First-principles data

crystal & space group & theory & result \\
\hline
Pr6RuBr10 & P-1 & r2SCAN+rVV10 & elastic constant (C11) 43.3 GPa; elastic constant (C12) 11.4 GPa; elastic constant (C13) 8.1 GPa; elastic constant (C22) 42.6 GPa; elastic constant (C23) 11.2 GPa; elastic constant (C33) 31.0 GPa \\
SrPd5Sn2 & Immm & r²SCAN & elastic constant (C44) 14.1 GPa; elastic constant (C55) 36.5 GPa; elastic constant (C66) 10.3 GPa \\
Ag$_{2}$CaIn & P6$_{3}$/mmc & r²SCAN & elastic constant (C11) 106 GPa; elastic constant (C12) 51.8 GPa; elastic constant (C13) 35.6 GPa; elastic constant (C33) 86.9 GPa; elastic constant (C44) 23.1 GPa \\
GaRuY$_{2}$ & P4/mmm & r²SCAN & elastic constant (C11) 161 GPa; elastic constant (C12) 59.5 GPa; elastic constant (C13) 64.8 GPa; elastic constant (C33) 113 GPa; elastic constant (C44) 48.0 GPa; elastic constant (C66) 49.0 GPa \\
PdTe$_{2}$ (palladium ditelluride) & C2/m & r2SCAN+rVV10 & elastic constant (C46) 3.5 GPa \\
BiCSc$_{2}$ & R-3m & r²SCAN & elastic constant (C11) 194 GPa; elastic constant (C12) 67.5 GPa; elastic constant (C13) 44.4 GPa; elastic constant (C33) 170 GPa; elastic constant (C44) 34.2 GPa; elastic constant (C14) 4.7 GPa \\
C4H9B5La2O15 & Cc & r2SCAN+rVV10 & elastic constant (C46) 4.2 GPa \\
Zn$_{3}$Sb$_{2}$ (trizinc diantimonide) & P-42$_{1}$m & r²SCAN & elastic constant (C11) 83.6 GPa; elastic constant (C12) 24.6 GPa; elastic constant (C13) 41.4 GPa; elastic constant (C33) 91.4 GPa; elastic constant (C44) 33.3 GPa; elastic constant (C66) 16.4 GPa \\
Sr2Al2O5 & Ima2 & r²SCAN & elastic constant (C11) 167 GPa; elastic constant (C12) 119 GPa; elastic constant (C13) 114 GPa; elastic constant (C22) 249 GPa; elastic constant (C23) 53.2 GPa; elastic constant (C33) 278 GPa \\
DyCoC$_2$ & Amm2, #38 & r²SCAN & elastic constant (C11) 240 GPa; elastic constant (C12) 83.6 GPa; elastic constant (C13) 103 GPa; elastic constant (C22) 415 GPa; elastic constant (C23) 179 GPa; elastic constant (C33) 346 GPa \\
CLa$_{2}$Se & R-3m & r²SCAN & elastic constant (C11) 139 GPa; elastic constant (C12) 55.0 GPa; elastic constant (C13) 53.8 GPa; elastic constant (C33) 148 GPa; elastic constant (C44) 55.7 GPa; elastic constant (C14) 12.2 GPa \\
CaIn$_{4}$Sc$_{3}$ & R-3m & r²SCAN & elastic constant (C11) 117 GPa; elastic constant (C12) 42.3 GPa; elastic constant (C13) 24.0 GPa; elastic constant (C33) 132 GPa; elastic constant (C44) 20.4 GPa; elastic constant (C14) -22.3 GPa \\
CuScSe$_{3}$Sn & P2$_{1}$/m & r²SCAN & elastic constant (C11) 81.7 GPa; elastic constant (C12) 15.2 GPa; elastic constant (C13) 27.2 GPa; elastic constant (C22) 91.9 GPa; elastic constant (C23) 27.7 GPa; elastic constant (C33) 72.8 GPa \\
PSTb & Pnma & r²SCAN & elastic constant (C11) 189 GPa; elastic constant (C12) 17.0 GPa; elastic constant (C13) 50.8 GPa; elastic constant (C22) 216 GPa; elastic constant (C23) 41.6 GPa; elastic constant (C33) 165 GPa \\
BaCaGaGe & Amm2 & r²SCAN & elastic constant (C44) 20.5 GPa; elastic constant (C55) 18.0 GPa; elastic constant (C66) 37.4 GPa \\
LiNbO3-type magnesium titanium trioxide & R3c & r²SCAN & elastic constant (C11) 333 GPa; elastic constant (C12) 129 GPa; elastic constant (C13) 97.4 GPa; elastic constant (C33) 281 GPa; elastic constant (C44) 77.7 GPa; elastic constant (C14) 21.7 GPa \\
monoclinic thulium orthoniobate & - & r²SCAN & elastic constant (C46) -1.7 GPa \\
CoIr & Pmma & r²SCAN & elastic constant (C11) 522 GPa; elastic constant (C12) 182 GPa; elastic constant (C13) 183 GPa; elastic constant (C22) 458 GPa; elastic constant (C23) 180 GPa; elastic constant (C33) 411 GPa \\
Pr3Rh4Sn13 & Pm-3n & r²SCAN & elastic constant (C11) 168 GPa; elastic constant (C12) 53.7 GPa; elastic constant (C44) 46.1 GPa \\
Bi$_{3}$CuZr$_{2}$ & P-4m2 & r²SCAN & elastic constant (C11) 128 GPa; elastic constant (C12) 64.4 GPa; elastic constant (C13) 60.0 GPa; elastic constant (C33) 139 GPa; elastic constant (C44) 33.6 GPa; elastic constant (C66) 76.9 GPa \\
Al$_{2}$Au$_{3}$Mg$_{2}$ & C2/m & r²SCAN & elastic constant (C44) 15.0 GPa; elastic constant (C55) 14.0 GPa; elastic constant (C66) 33.3 GPa; elastic constant (C15) 9.2 GPa; elastic constant (C25) -8.3 GPa; elastic constant (C35) -0.1 GPa \\
CoGaHo & Pnma & r²SCAN & elastic constant (C44) 47.5 GPa; elastic constant (C55) 52.1 GPa; elastic constant (C66) 52.0 GPa \\
CeCuSi & P6$_{3}$/mmc & r²SCAN & elastic constant (C11) 163 GPa; elastic constant (C12) 33.9 GPa; elastic constant (C13) 51.8 GPa; elastic constant (C33) 118 GPa; elastic constant (C44) 50.7 GPa \\
Cr$_{2}$F$_{5}$ (dichromium pentafluoride) & C2/c & r2SCAN+U & elastic constant (C46) -0.5 GPa \\